DFT results

HfTe (I41md) | PET-OMat-S (machine-learned potential) | cell volume V: 189.0 Å³ | number of atoms in the cell: 8
LuRhO3 perovskite | r2SCAN | unit cell volume: 221.2 Å³ | number of atoms in the cell: 20
B-type samaria | rVV10 | unit cell volume: 463.5 Å³ | number of atoms in the cell: 30
Nb6WC2O5 (P3m1) | PBEsol | volume of the conventional unit cell (14 atoms): 164.4 Å³ | volume per atom: 11.75 Å³
CrNi14Ir (Amm2) | r2SCAN | cell volume: 351.4 Å³ | number of atoms in the cell: 32
LiCuInAlS4 (I-4) | revPBE0 | unit cell volume: 335.1 Å³ | number of atoms in the cell: 16
Li2CdSe2 (P-4m2) | r2SCAN+rVV10 | volume of the unit cell: 109.5 Å³ | number of formula units Z: 1
GeV2C2Sn (P3m1) | MACE-MPA-0 (machine-learned potential) | volume of the conventional unit cell: 91.44 Å³ | number of formula units Z: 1
VMoO5 (vanadyl molybdate) (P4/n) | r2SCAN+U | volume of the unit cell: 184.0 Å³ | number of formula units Z: 2
TaIrZn (P-62m) | r2SCAN | cell volume V: 136.8 Å³ | number of formula units Z: 3 | volume per atom: 15.20 Å³
Y3TiO6 (C2/m) | r2SCAN+U | unit cell volume: 1549 Å³ | number of formula units Z: 12
In4AlSb5 (R3m) | BLYP+D3(BJ) | unit cell volume (hexagonal axes): 1021 Å³ | number of formula units Z: 3
RbCuGeS3 (P4cc) | HSE06 | unit cell volume: 1296 Å³ | number of atoms in the cell: 48
WCo4Al3 (I4/mmm) | SevenNet-l3i5 (machine-learned potential) | unit-cell volume: 199.2 Å³ | number of formula units Z: 2
ZnPbSe2 (P4/mmm) | MACE-MPA-0 (machine-learned potential) | unit-cell volume (Z = 1): 100.2 Å³ | volume per atom: 25.04 Å³
Hf2MoCr3 (R-3m) | r2SCAN+rVV10 | unit cell volume (hexagonal axes, 18 atoms): 280.3 Å³
RhCo2 (P-3m1) | PET-OMat-S (machine-learned potential) | volume of the unit cell: 36.60 Å³ | number of formula units Z: 1
In3SnO6 (R-3) | r2SCAN | unit-cell volume (hexagonal axes, Z = 6): 810.0 Å³
hexagonal Laves phase HoOs2 | r2SCAN | unit cell volume (12 atoms): 211.8 Å³ | volume per atom: 17.65 Å³
LaZn4Ga2 (Cmmm) | r2SCAN | cell volume V: 251.7 Å³ | number of atoms in the cell: 14
Ti5Pb (Cmmm) | HSE06 | conventional cell volume: 217.3 Å³ | number of atoms in the cell: 12 | volume per atom: 18.10 Å³
InGa3AsBi3 (Amm2) | HSE06 | volume of the conventional unit cell (Z = 2): 496.4 Å³
In2SbF (P4/nmm) | PBEsol | cell volume (8 atoms): 190.4 Å³
CoNi3Cu2 (P-3m1) | EAM (force field) | conventional cell volume (Z = 2): 134.6 Å³
NbMo3 (P4/mmm) | PBEsol | volume of the conventional unit cell: 63.24 Å³ | number of formula units Z: 1
Ca2Pd5Cu5 (Pmmm) | r2SCAN | cell volume: 194.3 Å³ | number of atoms in the cell: 12 | volume per atom: 16.19 Å³
Y2PdPt5 (P4/mmm) | PBE | unit cell volume: 140.2 Å³ | number of atoms in the cell: 8 | volume per atom: 17.53 Å³
Li4IClBr2 (I-4) | r2SCAN | unit cell volume: 409.5 Å³ | number of formula units Z: 2
Ca2PbHfO6 (P21/c) | r2SCAN+rVV10 | volume of the conventional unit cell: 260.4 Å³ | number of atoms in the cell: 20
PbGe3S4 (Pm) | vdW-DF-cx | unit-cell volume (8 atoms): 170.8 Å³
(As4O6)(P4O9) (R3) | r2SCAN+D4 | unit cell volume (hexagonal axes, Z = 3): 1020 Å³
ZnHfN2 (P3m1) | r2SCAN+rVV10 | cell volume (4 atoms): 47.80 Å³ | volume per atom: 11.95 Å³